* In2PN (P4/mmm): DFT (PBE) cell volume 69.65 Å³, number of formula units Z 1
* Al2TeSe (P-3m1): r²SCAN+D4 volume of the conventional unit cell 226.2 Å³, number of formula units Z 2
* Ti5WRu4 (P4/mmm): DFT (PBEsol) unit cell volume 144.0 Å³, number of formula units Z 1, volume per atom 14.40 Å³
* Pt2NaSe3 (R-3m): r²SCAN+rVV10 cell volume V (hexagonal axes, Z = 6) 808.9 Å³
* ZnCo3 (Pm-3m): DFT (r2SCAN) unit cell volume (4 atoms) 45.68 Å³, volume per atom 11.42 Å³
* Ta2RhIrBa2F2 (P-4m2): DFT (r2SCAN) volume of the conventional unit cell (8 atoms) 201.8 Å³
* ZnAu2SiS2Se2 (C2): PBEsol+U cell volume (16 atoms) 342.2 Å³
* BaZrO3 (barium zirconium oxide) (R-3c): rigid-ion Morse (force field) (remark: doubtful) conventional cell volume (hexagonal axes) 443.3 Å³, number of atoms in the cell 30
* MgRb2Po2 (Ibam): PET-MAD-S 1.6 (machine-learned potential) unit cell volume (20 atoms) 866.5 Å³, volume per atom 43.33 Å³
* AgKBr3 (R3c): PET-OMat-S (machine-learned potential) unit cell volume (hexagonal axes, Z = 6) 932.4 Å³, volume per atom 31.08 Å³
* cubic cadmium(II) selenide (F-43m): bond-order (force field) unit cell volume 220.8 Å³, number of formula units Z 4, volume per atom 27.60 Å³
* InGa2AlAs4 (I-4): hybrid DFT (HSE06) unit cell volume 384.9 Å³, number of formula units Z 2
* K2HgGeSe4 (I-42m): r²SCAN+SOC cell volume 447.5 Å³, number of formula units Z 2, volume per atom 27.97 Å³
* HInO2 (Pa-3): LAK unit cell volume 154.9 Å³, number of atoms in the cell 16
* CaAuNiGe2 (I-4m2): PET-OMat-S (machine-learned potential) unit-cell volume 189.2 Å³, number of atoms in the cell 10, volume per atom 18.92 Å³
* ZnBa2Ge (Fm-3m): HSE12+SOC conventional cell volume 536.0 Å³, number of atoms in the cell 16
* CdZnZrSc (I4/mmm): PET-MAD-S 1.6 (machine-learned potential) unit cell volume 323.3 Å³, number of formula units Z 4
* Ge5Si (I-4m2): Tersoff (force field) conventional cell volume (12 atoms) 266.0 Å³
* Hg7MoAs6P7 (R3): r²SCAN+rVV10 unit cell volume (hexagonal axes, 63 atoms) 1490 Å³
* PdCo2Se4 (C2/m): HISS cell volume 246.0 Å³, number of formula units Z 2, volume per atom 17.57 Å³
* Zr3Ru5Si2 (P4/mbm): DFT (r2SCAN) unit cell volume (20 atoms) 315.8 Å³
* GaAl2N2P (P3m1): DFT-LDA unit cell volume (Z = 1) 79.99 Å³
* Sn2Cu3Sr (C2/m): DFT (r2SCAN) volume of the unit cell 504.0 Å³, number of formula units Z 4
* Ba4Sb2O (I4mm): DFT (r2SCAN) unit cell volume 513.8 Å³, number of atoms in the cell 14
* CoLiS2 (I-42d): DFT (r2SCAN) cell volume (16 atoms) 298.6 Å³, volume per atom 18.66 Å³
* Ti2CGe MAX phase (P63/mmc): MACE-MPA-0 (machine-learned potential) conventional cell volume 107.0 Å³, number of atoms in the cell 8, volume per atom 13.37 Å³
* In2AgLa3Te8 (I-42d): DFT (r2SCAN) unit cell volume (Z = 8) 3885 Å³
* MnSrCs2I2Br4 (I4/mmm): MACE-MPA-0 (machine-learned potential) cell volume 814.2 Å³, number of formula units Z 2
* CoF3 (cobaltic fluoride) (R-3c): DFT (r2SCAN) volume of the unit cell (hexagonal axes, 24 atoms) 277.8 Å³
* SnGe3Se2Te2 (Cm): PET-OMat-S (machine-learned potential) unit cell volume (16 atoms) 438.3 Å³
* TaAlCa2O6 (P4/mmm): DFT (PBEsol) volume of the conventional unit cell 115.3 Å³, number of atoms in the cell 10, volume per atom 11.53 Å³
* AlZn2Cu (I4/mmm): PET-OMAD-S (machine-learned potential) cell volume V (Z = 2) 108.0 Å³